Calculated properties

1. tetragonal Ba<sub>2</sub>InUO<sub>6</sub> (I4/m): HSE06 hybrid DFT sizes of the largest moments within atomic spheres (U) 0.87 μB
2. orthorhombic Sc<sub>5</sub>Zr<sub>3</sub> (Cmmm): r2SCAN meta-GGA electrons per atom (filled shells, Sc 3d) 1.8, band centre from the Fermi level (filled shells, Sc 3d) -0.95 eV, electrons per atom (filled shells, Zr 4d) 3.3, band centre from the Fermi level (filled shells, Zr 4d) -1.04 eV
3. monoclinic W<sub>32</sub>Mo<sub>32</sub>Ni (Cm), no spin: r2SCAN meta-GGA calculated band gap 0.00 eV
4. tetragonal SrCuIn<sub>2</sub>Sn (I4mm): HSE06 hybrid DFT calculated band gap 0.00 eV
5. monoclinic C<sub>2</sub>H<sub>3</sub>K<sub>2</sub>O<sub>5</sub>P (P2<sub>1</sub>/c): r²SCAN+rVV10 volume 12.0 Å³/atom
6. rhombohedral Cs<sub>2</sub>Cu<sub>3</sub>ZnF<sub>12</sub> (R-3m): r2SCAN meta-GGA states at the Fermi level per eV per atom of its element (Cu 3d) 0.90, states at the Fermi level per eV per atom of its element (Zn 3d) 0.004, states at the Fermi level per eV per atom of its element (F 2p) 0.12
7. orthorhombic Fe<sub>3</sub>B (Cmcm): r2SCAN meta-GGA states at the Fermi level 0.38 per eV per atom
8. rhombohedral LaMgPdAg (R3m): r2SCAN meta-GGA states at the Fermi level 0.54 per eV per atom
9. orthorhombic In<sub>4</sub>AlN<sub>5</sub> (Imm2): DFT-LDA (remark: doubtful: the gap is so narrow that the bands may be crossed or inverted) calculated smallest direct gap 0.098 eV
10. monoclinic Ti<sub>3</sub>VIr<sub>6</sub> (P2<sub>1</sub>/m): r2SCAN meta-GGA states at Fermi level with spin-orbit coupling 0.58 per eV per atom, cohesive energy with spin-orbit coupling 6.44 eV/atom
11. Fm-3m ThGe(100) on P213 FeSi(100): r²SCAN+rVV10 with HSE06 band edges (remark: this method failed a lab check: a barrier's change between two metals on one substrate) electron barrier 0.80 eV, hole barrier 0.66 eV
12. 2H-WTe2 (P63/mmc), Re on W's site, in the growth that favours it most: r²SCAN+rVV10 with HSE06 band edges formation energy with Fermi level at valence band top (charge +1) 0.31 eV, formation energy with Fermi level at valence band top (charge -1) 2.31 eV
13. rhombohedral ZnIn<sub>4</sub>Sb<sub>4</sub>S (R3m): HSE06 hybrid DFT calculated band gap 0.26 eV
14. monoclinic Lu<sub>4</sub>N<sub>2</sub>O<sub>3</sub> (C2/m): PET-OMat-S+D3(BJ) (machine-learned potential) volume 14.3 Å³/atom
15. rhombohedral CaAu<sub>12</sub>In<sub>6</sub> (R-3): r2SCAN meta-GGA states at Fermi level with spin-orbit coupling 0.32 per eV per atom
16. Ca8N4S (F-43m), at 300 K: r2SCAN meta-GGA cubic forces at classical thermal displacements percent of harmonic 20, four phonon percent of heat carrying phonons scattering 4, tunnelling percent of conductivity 11